Computed values

Calculations on YAgAs2 (space group I4/mmm, tetragonal) with DFT-r2SCAN yield an As 4p-band center vs. EF (occupied states) of -2.72 eV.